Simulation summary

the study of adsorption in BEEF-vdW (on RPBE's structures) predicts that a (111)-oriented surface of AlMn₂CrB₄ (Pmmm, no. 47) has a BEEF-vdW ensemble uncertainty in the H adsorption energy of 0.08 eV.
the study of adsorption in BEEF-vdW (on RPBE's structures) gives a (131)-oriented surface of Ta₂ScC₃ (C2/m, no. 12) a BEEF-vdW ensemble uncertainty in the H adsorption energy of 0.09 eV.
the study of adsorption in BEEF-vdW (on RPBE's structures) gives a (001)-oriented surface of Ag₉Ru₁₀Zr₅Sc₁₀Si (I4, no. 79) a BEEF-vdW ensemble uncertainty in the H adsorption energy of 0.11 eV, a standard deviation σ_BEEF of the binding energy of adsorbed CO of 0.14 eV and a BEEF-vdW ensemble uncertainty in the adsorption energy difference between H and CO of 0.08 eV.